Simulation summary

Compound; Space group; Functional; Remark; net magnetisation per formula unit [Bohr magnetons]
dehydrated dioptase (copper metasilicate); -; r2SCAN+U+rVV10; -; 0.00
monoclinic ScHf(CN₂)₂N; C2/m; r2SCAN+rVV10; -; 0.00
hexagonal MgMn₆In₂Ga₂Sn₂; P6/mmm; DFT (r2SCAN); -; 0.00
NiTi4S8; R-3m; DFT (r2SCAN); -; 0.32
trigonal PbCu₂SiS₄; P3₁21; DFT (r2SCAN); -; 0.00
Ga4SnS4; Pa-3; DFT (r2SCAN); -; 0.00
Zr3Sn7O20; P2/m; hybrid DFT (HSE06); -; 0.00
orthorhombic TiP₂S₆; Fdd2; r2SCAN+rVV10; -; 0.00
Rb2Pt(IO3)6; R-3; DFT (r2SCAN); -; 0.00
rhombohedral B₂AsP; R3m; r2SCAN+rVV10; -; 0.00
ScVO3; Cc; DFT (r2SCAN); the magnetic order is undecided; 0.00
orthorhombic rubidium copper magnesium fluoride Rb₂CuMgF₆; Pmmm; r2SCAN+U; -; 0.00
rhombohedral intermetallic Ba₂Co₂Zn; R3̄m; HSEsol; another spin order may be lower; 3.83
orthorhombic Ru₇GaSi₅P; P2₁2₁2₁; DFT (r2SCAN); -; 0.00
cubic uranium trisilicide (USi₃); Pm3̄m; B3LYP; in its own antiferromagnetic order; 0.00
orthorhombic sodium aluminum tin sulfide NaAlSn₂S₆; Fdd2; DFT (r2SCAN); -; 0.00
rhombohedral niobium copper boride Nb₂Cu₂B; R3̄m; DFT (r2SCAN); -; 0.00
MgAg2Zn; Fm-3m; DFT (r2SCAN); -; 0.00
triclinic C₁₁H₇Co₂N₃O₇; P1̄; r2SCAN+rVV10; -; 3.0
trigonal calcium magnesium selenide CaMg₃Se₄; P3m1; DFT (r2SCAN); -; 0.00
tetragonal sodium magnesium tin sulfide Na₂MgSnS₄; I4̄; r2SCAN+rVV10; -; 0.00
Ba5In4Sb6; Pmmn; r2SCAN+rVV10; -; 0.00
rhombohedral chromium trihydride (CrH₃); R3̄c; r2SCAN+rVV10; -; 0.00
hexagonal intermetallic LaNiZn; P6̄2m; DFT (r2SCAN); -; 0.00
orthorhombic yttrium copper silicide Y₂CuSi; Amm2; DFT (r2SCAN); -; 0.35
orthorhombic cesium aluminate (CsAlO₂); Immm; DFT (r2SCAN); -; 0.00
monoclinic ScAl₇C₃₂N₁₆H₃₂Br₂₄; C2; r2SCAN+D4; -; 0.00
Ti9Ta3Sn3C8Bi3; Pm; DFT (r2SCAN); -; 0.00
Gd2Hf2O5S2; I4/mmm; DFT (r2SCAN); -; 0.00
Pd7Ag; Fm-3m; DFT (r2SCAN); -; 1.97
triclinic iron tungstate (FeWO₄); P1̄; r2SCAN+U; -; 4.00
Cs2Ge4O9; P63/m; r2SCANh; -; 0.00